Simulation summary

crystal  symmetry  system  functional  result
triclinic C₆H₁₁N₂O₄P  No. 2  -  HSE06  theoretical direct band gap 5.06 eV; bandgap calculated with spin–orbit coupling (SOC) 4.86 eV
orthorhombic CaY₂O₄  No. 63  oxygen interstitial, at the chemical potential limit most favorable to the defect  r2SCAN with HSE06 band edges  ΔE_f(q = +1) with the Fermi energy at the VBM 1.14 eV; ΔE_f(q = 0) with the Fermi energy at the VBM 2.00 eV; ΔE_f(q = -1) with the Fermi energy at the VBM 4.95 eV; ΔE_f(q = -2) with the Fermi energy at the VBM 7.51 eV
Cu(IO3)2  P21  -  r2SCAN  single-crystal elastic constant C44 31.5 GPa; single-crystal elastic constant C55 30.6 GPa; single-crystal elastic constant C66 19.0 GPa; single-crystal elastic constant C15 14.3 GPa; single-crystal elastic constant C25 1.3 GPa; single-crystal elastic constant C35 7.4 GPa
tetragonal Ta₂NiIr  No. 139  -  r2SCAN  formation energy -0.41 eV/atom
orthorhombic PtZn₂Al₆  No. 71  -  r2SCAN  electronic DOS at the Fermi energy 0.26 per eV per atom
monoclinic MnH₂Se₂O₈  No. 14  -  r2SCAN+U  AFM–PM transition temperature T_N 18 K; magnetic ordering temperature in the mean-field approximation 29 K; paramagnetic Curie–Weiss temperature -36 K; magnon bandwidth 3.2 meV; maximum magnon propagation speed 2.1 km s⁻¹; slowest spin-wave velocity v_sw 0.82 km s⁻¹
tetragonal ZrTi₂In₄  No. 139  -  r2SCAN  paramagnetic Curie–Weiss temperature 137 K
Pd2NbAl  P4/mmm  -  r2SCAN  Pd-projected mean phonon frequency 137 cm-1; Nb-projected mean phonon frequency 155 cm-1; Al-projected mean phonon frequency 289 cm-1